Computed values

When Hf5PbSnB8 [P3m1] is calculated with GGA-PBEsol, the conventional cell volume (Z = 1) is 187.2 Å³ and the volume per atom is 12.48 Å³.
We ran r²SCAN on orthorhombic CuIrO<sub>4</sub> [Cmmm] and found that its unit-cell volume (12 atoms) is 122.6 Å³.
We ran r²SCAN on orthorhombic CaO<sub>6</sub>SrTa<sub>2</sub> [Imm2] and found that its volume of the conventional unit cell (20 atoms) is 255.4 Å³.
When monoclinic SeTe<sub>2</sub> [C2] is calculated with r²SCAN+rVV10, the unit cell volume is 188.5 Å³, the number of formula units Z is 2 and the volume per atom is 31.41 Å³.